First-principles data

Task: estimate the HSE06 hybrid DFT result for Li2GaBO4 (space group I-4).
Answer: theoretical Eg^dir 6.75 eV and theoretical SOC-corrected band gap 6.58 eV